Calculated properties

| compound | symmetry | functional | result |
|---|---|---|---|
| SrAl6Zn4 | P-6m2 | DFT (PBEsol) | unit cell volume 194.5 Å³; number of atoms in the cell 11 |
| KZnSb | #216 | DFT (r2SCAN) | volume of the unit cell 334.3 Å³; number of formula units Z 4 |